First-principles data

At the TM level, the magnesium tin sulfide Mg6SnS8 (space group Fm-3m, no. 225) shows a unit cell volume (Z = 4) of 1113 Å³. According to WC, the zirconium vanadium carbide ZrVC2 (space group R-3m, no. 166) has a unit cell volume (hexagonal axes, 12 atoms) of 128.6 Å³. According to BEEF-vdW, the silver tin antimonide AgSn2Sb (space group P4/mmm, no. 123) has a unit cell volume (Z = 1) of 113.9 Å³. At the PBEsol, at 300 K with vibrations, on the crystal relaxed again in that level, hcp Tb (space group P63/mmc, no. 194) shows a unit cell volume of 61.30 Å³ and a number of atoms in the cell of 2. At the SevenNet-l3i5 (machine-learned potential) level, Sn3GeSi10 (space group R3m, no. 160) shows a unit cell volume (hexagonal axes, Z = 3) of 992.9 Å³. According to hybrid DFT (HSE06), the cesium molybdenum oxide Cs2MoO4 (space group C2/m, no. 12) has a unit cell volume (Z = 4) of 667.0 Å³ and a volume per atom of 23.82 Å³. At the DFT (PBEsol) level, alpha-PbCsI3 shows a unit cell volume (5 atoms) of 245.8 Å³ and a volume per atom of 49.15 Å³. According to DFT (r2SCAN), VO(AsO4) (space group Cc) has a unit cell volume of 350.0 Å³ and a number of formula units Z of 4. At the DFT (r2SCAN) level, the tantalum niobium nitride TaNb2N3 (space group P-6, no. 174) shows a unit cell volume (Z = 1) of 68.52 Å³ and a volume per atom of 11.42 Å³. At the MACE-MPA-0 (machine-learned potential) level, the zirconium molybdenum oxide ZrMoO5 (space group Pm, no. 6) shows a unit cell volume of 102.2 Å³, a number of formula units Z of 1 and a volume per atom of 14.60 Å³. At the DFT (r2SCAN) level, Sr3GeSe (space group Pnma, no. 62) shows a unit cell volume of 710.6 Å³ and a number of formula units Z of 4. At the DFT (r2SCAN) level, MnAu5 (space group P-62m) shows a unit cell volume of 103.5 Å³ and a number of atoms in the cell of 6. At the hybrid DFT (HSE06) level, MgCa5Ge2O2 (space group Imm2, no. 44) shows a unit cell volume of 399.5 Å³ and a number of formula units Z of 2. At the DFT (r2SCAN) level, SrSi2 (space group P6/mmm) shows a unit cell volume of 68.28 Å³ and a number of formula units Z of 1. According to PET-OMAD-S (machine-learned potential), Cu5Sn intermetallic (space group C2/m, no. 12) has a unit cell volume of 156.1 Å³, a number of formula units Z of 2 and a volume per atom of 13.01 Å³. According to DFT (r2SCAN), Zr2Ti6Ta intermetallic (space group P6/mmm, no. 191) has a unit cell volume (Z = 1) of 168.5 Å³.